Calculated properties

BaMnRbS4 (space group P21/m)
functional: r²SCAN+rVV10
TC: 22 K
magnetic transition temperature (MFA): 39 K
Weiss temperature: 39 K
energy width of the spin-wave spectrum: 24 meV
spin wave stiffness D: 17 meV Å²
exchange stiffness: 0.07 pJ/m

Ba3O7Ru2 (space group I4/mmm)
functional: r2SCAN
TC: 307 K
magnetic transition temperature (MFA): 684 K
Weiss temperature: 684 K
energy width of the spin-wave spectrum: 451 meV

Pd5Pt4Rh (space group C2/m)
functional: r2SCAN
TC: 337 K
magnetic transition temperature (MFA): 513 K
Weiss temperature: 472 K
energy width of the spin-wave spectrum: 757 meV

NiMn2SnO6 (space group P1)
functional: r²SCAN+U
TC: 147 K
magnetic transition temperature (MFA): 211 K
Weiss temperature: 134 K
energy width of the spin-wave spectrum: 55 meV
spin wave stiffness D: 94 meV Å²
exchange stiffness: 2.1 pJ/m

MnO8TaV2 (space group Cmmm)
functional: r²SCAN+U
TC: 239 K
magnetic transition temperature (MFA): 378 K
Weiss temperature: 255 K
energy width of the spin-wave spectrum: 226 meV
spin wave stiffness D: 136 meV Å²
exchange stiffness: 2.6 pJ/m

Fe4Ti3Zn (space group P4/mmm)
functional: r2SCAN
TC: 1180 K
magnetic transition temperature (MFA): 1510 K
Weiss temperature: 1430 K

Fe5RhTi6 (space group Cmmm)
functional: r2SCAN
TC: 557 K
magnetic transition temperature (MFA): 674 K
Weiss temperature: 654 K

Li5PtO5 (space group C2/m)
functional: r2SCAN
TC: 138 K
magnetic transition temperature (MFA): 336 K
Weiss temperature: 336 K
energy width of the spin-wave spectrum: 382 meV

Ac3Ga2MnO9 (space group C2/m)
functional: r²SCAN+U
TC: 18 K
magnetic transition temperature (MFA): 41 K
Weiss temperature: 41 K
energy width of the spin-wave spectrum: 12 meV
spin wave stiffness D: 9.3 meV Å²
exchange stiffness: 0.08 pJ/m

BaIrLaO6 (space group P312)
functional: r2SCAN
TC: 139 K
magnetic transition temperature (MFA): 189 K
Weiss temperature: 189 K
energy width of the spin-wave spectrum: 84 meV

AuPd4Pt (space group P4/mmm)
functional: r2SCAN
TC: 300 K
magnetic transition temperature (MFA): 423 K
Weiss temperature: 420 K
energy width of the spin-wave spectrum: 544 meV

Ba4O12Ru3Sr (space group P63mc)
functional: r2SCAN
TC: 174 K
magnetic transition temperature (MFA): 403 K
Weiss temperature: -133 K
energy width of the spin-wave spectrum: 161 meV
spin wave stiffness D: 501 meV Å²
exchange stiffness: 1.4 pJ/m